First-principles data

HSE12s gives intermetallic ScMnRh₂ [P4/mmm, No. 123] a total magnetic moment per atom of 1.21 μB/atom.
r²SCAN+rVV10 predicts that Tl2U2SnSe6 [C2/m] has a total magnetic moment per atom of 0.00 μB/atom.
r²SCAN gives Y₂LiSbO₆ [R3, No. 146] a total magnetic moment per atom of 0.00 μB/atom.
GGA-PBEsol predicts that Al₅RhNiCo₂Ru [Amm2, No. 38] has a total magnetic moment per atom of 0.02 μB/atom.
r²SCAN+U gives BiMoO4 [Pnc2] a total magnetic moment per atom of 0.00 μB/atom.
r²SCAN predicts that intermetallic VPd₂Pt₆ [C2/m, No. 12] has a total magnetic moment per atom of 0.00 μB/atom.
HSE gives the silver cobalt oxide AgCo₂O₄ [C2/m, No. 12] (remark: the magnetic order is undecided) a total magnetic moment per atom of 0.14 μB/atom.
r²SCAN+rVV10 predicts that Ce2TeSe3 [Pma2] has a total magnetic moment per atom of 0.34 μB/atom.
r²SCAN gives WFr₃AsSe₃ [Pnma, No. 62] a total magnetic moment per atom of 0.00 μB/atom.
PBEsol+SOC predicts that intermetallic Fe₃In [Fm3̄m, No. 225] has a total magnetic moment per atom of 1.68 μB/atom.
r²SCAN+rVV10 predicts that the rubidium scandium plutonium selenide Rb₄ScPu₃Se₈ [R3̄m, No. 166] has a total magnetic moment per atom of 0.94 μB/atom.
r²SCAN gives AgPd2O4 [C2/m] a total magnetic moment per atom of 0.00 μB/atom.
rMS-RPBEl predicts that intermetallic Zr₅PtFe₄ [P4/mmm, No. 123] (moments aligned ferromagnetically) has a total magnetic moment per atom of 0.20 μB/atom.
r²SCAN gives gurimite (V₂Ba₃O₈) a total magnetic moment per atom of 0.00 μB/atom.
r²SCAN predicts that intermetallic Ti₆VIr₅ [Cmmm, No. 65] has a total magnetic moment per atom of 0.00 μB/atom.
r²SCAN predicts that Ti₄GeC₃ MAX phase has a total magnetic moment per atom of 0.00 μB/atom.
HSE gives the cesium bismuth oxide Cs₃BiO₃ [P2₁3, No. 198] a total magnetic moment per atom of 0.00 μB/atom.
DFT-LDA predicts that intermetallic Mn₄CoPtNi₄ [P4/m, No. 83] (remark: not the ground state) has a total magnetic moment per atom of 1.45 μB/atom.
r²SCAN predicts that intermetallic WCu₃ [P3̄m1, No. 164] has a total magnetic moment per atom of 0.00 μB/atom.
r²SCAN gives stetindite (CeSiO₄) a total magnetic moment per atom of 0.00 μB/atom.
r²SCAN+rVV10 predicts that intermetallic HfZrRuCo [F4̄3m, No. 216] has a total magnetic moment per atom of 0.27 μB/atom.
r²SCAN+rVV10 gives the potassium strontium plutonium bromide KSrPuBr₆ [P3̄1c, No. 163] a total magnetic moment per atom of 0.56 μB/atom.
r²SCAN+U predicts that the barium lanthanum iron oxide Ba₃LaFe₂O₉ [P3̄m1, No. 164] has a total magnetic moment per atom of 0.47 μB/atom.
r²SCAN predicts that Co₄SiGe [Pmn2₁, No. 31] (same cell size and shape as Ru₄SiGe) has a total magnetic moment per atom of 0.90 μB/atom.